compound, space group, theory, density of states at the Fermi energy [per eV per atom]
Sr2Au2SbAs, P-6m2, r2SCAN+rVV10, 0.059
nickel, I4/mmm, DFT (r2SCAN), 1.02
SrMnAuP, P4/nmm, DFT (r2SCAN), 0.39
SrPdAl6, P4/mmm, DFT (r2SCAN), 0.24
CaYbSbI, R3m, r2SCAN+rVV10, 0.30
palladium(II) selenide, R3m, DFT (r2SCAN), 0.43
MoSb, P4/nmm, r2SCAN+rVV10, 0.49
LaCe2RhPd2Pb3, Amm2, DFT (r2SCAN), 0.53
zeta′-Ag2Ga, -, DFT (r2SCAN), 0.31
BaPt2GaSi, P4/nmm, DFT (r2SCAN), 0.64
ZrTaNb2, P4/mmm, DFT (r2SCAN), 1.55
Y2IrCu3Ga4, P-4m2, DFT (r2SCAN), 0.46